Computed values

With r2SCAN, we obtain for NiCo7Fe8 (#221) a bulk modulus of 198 GPa. Calculations on copper metasilicate (#51) with r²SCAN+U yield a bulk modulus of 50 GPa.